formula	symmetry	system	functional	remark	result
Li5NBr2	Immm	valence-band holes	r²SCAN with spin–orbit coupling	The holes are so heavy that they may hop rather than move in bands, which the calculation assumes	Seebeck coefficient at 300 K and a carrier concentration of 1e+18 cm⁻³ 803 μV/K; Seebeck coefficient at 300 K and a carrier concentration of 1e+19 cm⁻³ 604 μV/K; Seebeck coefficient at 300 K and a carrier concentration of 1e+20 cm⁻³ 406 μV/K; Seebeck coefficient at 300 K and a carrier concentration of 1e+21 cm⁻³ 207 μV/K
strontium indium bismuth phosphide (Sr2InBiP)	P21/m	-	r²SCAN+rVV10	-	orbital-resolved DOS at E_F for Sr 4d (eV⁻¹ per Sr atom) 0.28; orbital-resolved DOS at E_F for In 5s (eV⁻¹ per In atom) 0.14; orbital-resolved DOS at E_F for In 5p (eV⁻¹ per In atom) 0.51; orbital-resolved DOS at E_F for Bi 6s (eV⁻¹ per Bi atom) 0.016; orbital-resolved DOS at E_F for Bi 6p (eV⁻¹ per Bi atom) 0.47; orbital-resolved DOS at E_F for P 3p (eV⁻¹ per P atom) 0.24